First-principles data

Compound & Symmetry & Method & Molar heat capacity at constant volume at 50 K [J/(mol K)] & Molar heat capacity at constant volume at 100 K [J/(mol K)] & Molar heat capacity at constant volume at 200 K [J/(mol K)] & Molar heat capacity at constant volume at 298 K [J/(mol K)] & Molar heat capacity at constant volume at 600 K [J/(mol K)] & Molar heat capacity at constant volume at 1000 K [J/(mol K)] & measured \\
\hline
orthorhombic KBi$_{2}$CuS$_{4}$ & Cmc2$_{1}$, #36 & r2SCAN meta-GGA & 82.4 & 140.8 & 180.0 & 190.4 & 196.8 & 198.4 & - \\
CaFeSn2O6 & P42/nmc & r²SCAN+U & 27 & 81 & 157 & 195 & 233 & 243 & - \\
rhombohedral LiTaF$_{6}$ & R$\bar{3}$, #148 & r2SCAN meta-GGA & 40.0 & 84.8 & 136.8 & 162.4 & 188.0 & 195.2 & - \\
MnZrSnO6 & P42nm & r²SCAN+U & 17.1 & 57.6 & 126.9 & 166.5 & 206.1 & 217.8 & - \\
monoclinic FeGaSbO$_{6}$ & C2/c, #15 & r²SCAN+U & 19.8 & 61.2 & 130.5 & 168.3 & 207.0 & 217.8 & - \\
orthorhombic SrYO(BO$_{3}$) & Pnma, #62 & r2SCAN meta-GGA & 20.3 & 56.7 & 100.8 & 123.9 & 154.7 & 166.6 & - \\
magnesiotaaffeite-2N'2S (Mg$_{3}$BeAl$_{8}$O$_{16}$) & - & r2SCAN meta-GGA & 11 & 84 & 300 & 448 & 616 & 666 & - \\
orthorhombic Rb$_{2}$CuCl$_{3}$ & Pnma, #62 & r²SCAN+rVV10 & 71.4 & 116.4 & 139.8 & 145.2 & 148.2 & 149.4 & - \\
Cu2ZnSiSe2S2 & C2 & r2SCAN meta-GGA & 55.2 & 111.2 & 162.4 & 180.0 & 194.4 & 197.6 & - \\
rhombohedral Y$_{3}$InO$_{6}$ & R$\bar{3}$, #148 & r2SCAN meta-GGA & 26 & 81 & 163 & 201 & 235 & 244 & - \\
orthorhombic Ba$_{4}$AlSbO$_{8}$ & Cmmm, #65 & r2SCAN meta-GGA & 60 & 141 & 242 & 288 & 332 & 343 & - \\
Na5OsO6 & C2/m & r2SCAN meta-GGA & 34 & 102 & 197 & 241 & 282 & 293 & - \\
NASICON-type Na$_{4}$Zr$_{2}$Si$_{3}$O$_{12}$ & - & r2SCAN meta-GGA & 78 & 183 & 311 & 380 & 470 & 502 & - \\
TiVO4 & Pmn21 & r²SCAN+U & 9.0 & 36.0 & 82.8 & 109.2 & 136.8 & 144.6 & - \\
monoclinic NiAu$_{2}$GeO$_{4}$ & P2/m, #10 & r²SCAN+U & 34.4 & 71.2 & 126.4 & 156.0 & 186.4 & 194.4 & - \\
rhombohedral ZnMn$_{3}$Cr$_{8}$S$_{16}$ & R3m, #160 & r2SCAN meta-GGA & 90 & 291 & 532 & 613 & 675 & 692 & - \\
B-Nb$_{2}$O$_{5}$ & C2/c, #15 & r2SCAN meta-GGA & 14.0 & 49.0 & 102.2 & 130.2 & 160.3 & 168.7 & Nb2O5 (high-temperature form, P2/m): heat capacity = 31.57 cal/(mol K) (298 K) \\
tetragonal CuAuIn$_{2}$Te$_{4}$ & I$\bar{4}$2m, #121 & r²SCAN+rVV10 & 100.8 & 159.2 & 187.2 & 193.6 & 198.4 & 199.2 & - \\
rhombohedral TlErTe$_{2}$ & R$\bar{3}$m, #166 & r²SCAN+rVV10 & 63.6 & 87.6 & 96.4 & 98.4 & 99.2 & 99.6 & - \\
Nd2Be2SiO7 & P-421m & r2SCAN meta-GGA & 23 & 68 & 148 & 199 & 264 & 286 & - \\
quadruple perovskite Fe₄Cu₃DyO₁₂ & - & r²SCAN+U & 46 & 140 & 296 & 380 & 464 & 486 & - \\
orthorhombic KNaAl$_{2}$O(AsO$_{4}$)$_{2}$ & Pnma, #62 & r2SCAN meta-GGA & 46 & 112 & 208 & 267 & 338 & 360 & - \\
Ba2HfSnO6 & Fm-3m & r2SCAN meta-GGA & 44 & 106 & 174 & 205 & 236 & 244 & - \\
rhombohedral Sr$_{3}$P$_{2}$S$_{8}$ & R$\bar{3}$c, #167 & r²SCAN+rVV10 & 87 & 170 & 250 & 283 & 312 & 320 & - \\
gamma-AlH$_{3}$ & - & r2SCAN meta-GGA & 3.2 & 11.2 & 26.4 & 39.2 & 66.8 & 83.6 & AlH3 (R-3c): heat capacity = 40.2 J/(mol K) (single crystal, 298 K) \\
MoTe2 & P-6m2 & r²SCAN+rVV10 & 23.7 & 49.2 & 66.3 & 70.8 & 73.8 & 74.4 & - \\
orthorhombic BaAu$_{2}$SiS$_{4}$ & I222, #23 & r²SCAN+rVV10 & 72.0 & 114.4 & 160.0 & 178.4 & 193.6 & 197.6 & - \\
monoclinic CsPdTe & C2/m, #12 & r²SCAN+rVV10 & 46.8 & 63.3 & 71.4 & 73.2 & 74.4 & 74.7 & - \\
monoclinic Cs$_{3}$PuO$_{4}$(OH)$_{2}$·3H$_{2}$O & C2/c, #15 & r2SCAN meta-GGA & 109 & 187 & 273 & 326 & 403 & 445 & - \\
monoclinic RbSiH$_{3}$ & P2$_{1}$/m, #11 & r2SCAN meta-GGA & 29.5 & 46.5 & 63.5 & 73.5 & 94.5 & 109.0 & - \\
triclinic Cu$_{3}$Mo$_{2}$O$_{9}$ & P$\bar{1}$, #2 & r2SCAN meta-GGA & 59 & 130 & 217 & 263 & 319 & 337 & - \\
CrSe2 & P-3m1 & r²SCAN+rVV10 & 23.7 & 49.2 & 66.3 & 70.8 & 73.8 & 74.4 & - \\